At the r2SCAN meta-GGA level, CaMgV4O10 (No. 38) shows a cell volume of 429.5 Å³ and a number of atoms in the cell of 32.
At the DFT (PBE) level, NaLaSn2O6 (No. 123) shows a cell volume of 136.5 Å³ and a number of atoms in the cell of 10.
According to r2SCAN+U, perovskite KCoF3 has a cell volume (Z = 1) of 67.15 Å³.
According to r2SCAN meta-GGA, LuOs2SiC (No. 63) has a cell volume of 296.4 Å³ and a number of formula units Z of 4.
At the r2SCAN meta-GGA level, MnCu4Sn (No. 216) shows a cell volume (24 atoms) of 332.2 Å³.
At the r2SCAN meta-GGA level, CeB2C (No. 166) shows a cell volume (hexagonal axes) of 428.8 Å³ and a number of atoms in the cell of 36.
According to PET-MAD-S 1.6 (machine-learned potential), LiAsN2 (I-42d) has a cell volume (Z = 4) of 173.6 Å³.
At the r2SCAN meta-GGA level, kesterite-type Cu2ZnGeS4 shows a cell volume of 296.3 Å³ and a number of atoms in the cell of 16.
According to PBE+D3, CuAu-ordered Ga2PAs has a cell volume of 88.64 Å³, a number of formula units Z of 1 and a volume per atom of 22.16 Å³.
According to PET-OMAD-S+D3(BJ) (machine-learned potential), CdMgZn2Se2Te2 (No. 35) has a cell volume (16 atoms) of 426.6 Å³.
At the r2SCAN meta-GGA level, MnFeGe (No. 189) shows a cell volume (9 atoms) of 118.1 Å³.
According to DFT-LDA, rhombohedral GeTe has a cell volume (hexagonal axes) of 153.9 Å³ and a number of formula units Z of 3.
According to r2SCAN+rVV10, PdScAlTe5 (No. 156) has a cell volume (8 atoms) of 232.4 Å³.
At the vdW-DF3-opt2 level, ZnWO4 (P2/c) shows a cell volume of 132.7 Å³ and a number of atoms in the cell of 12.
According to r2SCANh, BeAl2S4 (No. 62) has a cell volume of 527.2 Å³, a number of atoms in the cell of 28 and a volume per atom of 18.83 Å³.
According to LAK, CsCl-type PdLi (No. 221) has a cell volume of 28.19 Å³, a number of formula units Z of 1 and a volume per atom of 14.10 Å³.